DFT results

Q: What does PBEsol give for Pb substituting for Ge in SrMgIrGe2 (I-4m2) (1 in 10)?
A: The substitution energy is 1.0 eV.

Q: What does PET-OMAD-S (machine-learned potential) give for a substitutional tungsten impurity at the zirconium site (next to 12 Cr and 4 Zr) in AlCr$_{8}$Zr$_{3}$ (No. 156) (substituted fraction x = 1/9)?
A: The substitution energy is 0.3 eV.

Task: estimate the r2SCAN result for a substitutional phosphorus impurity at the tellurium site (site 1 of 4) in Sn$_{5}$Te$_{7}$ (No. 164) (substituted fraction x = 1/21) (remark: doubtful: it includes the strain energy of another functional's geometry).
Answer: substitution energy 0.8 eV

Q: What does r2SCAN+rVV10 give for a substitutional scandium impurity at the lanthanum site in BiLa$_{2}$O$_{2}$ (No. 139) (substituted fraction x = 1/10)?
A: The substitution energy is 0.7 eV.